Simulation summary

With r2SCAN, we obtain for dilute-limit Cu incorporation in tetragonal Fe3Co4Ga in P4/mmm a heat of solution of Cu of 0.63 eV, a heat of solution of Cu at saturation of 0.67 eV, a change of volume by one atom of Cu of 1.8 Å³ and an excess of the heat at saturation over that from the element of 0.04 eV.
With r2SCAN, we obtain for a dilute Cu solute in rock-salt HfC in Fm-3m a heat of solution of Cu of 2.15 eV, a heat of solution of Cu at saturation of 2.20 eV, a change of volume by one atom of Cu of 9.6 Å³ and an excess of the heat at saturation over that from the element of 0.05 eV.